Computed values

With phonons alone in r2SCAN, at 300 K, we obtain for trigonal sodium scandium selenide (NaSc2Se3) in #164 (spin-orbit: if heavy) a phonon contribution to the electrical resistivity at 300 K at the r2SCAN level, with any spin-orbit coupling (SOC) correction included of 64.68 μΩ·cm and a r2SCAN electron mean free path at 300 K, including any spin-orbit correction of 4.4 nm.